[r2SCAN] LaMgIrSi₂ [I4̄m2, tetragonal]: distance to the convex hull = 81 meV/atom, E_coh = 5.19 eV atom⁻¹, Fermi-level density of states = 0.38 per eV per atom, γ_bare = 4.50 mJ/(mol K²), volumetric mass density = 7.32 g/cc, formation energy with SOC = -0.769 eV atom⁻¹